First-principles data

With DFT (r2SCAN), we obtain for Ca4P2O [I4/mmm] a largest ωLO among the polar modes of 504 1/cm.
Calculations on InGe2NbO8 [I-4m2, no. 119] with DFT (r2SCAN) yield a largest ωLO among the polar modes of 898 1/cm.